{"compound": "V₄WRu", "space_group": "#123", "method": "DFT (r2SCAN)", "calculated electronic band gap E_g with SOC included [eV]": 0.00}
{"compound": "CaLa2Sn5", "space_group": "Cmcm", "method": "DFT (r2SCAN)", "calculated electronic band gap E_g with SOC included [eV]": 0.00}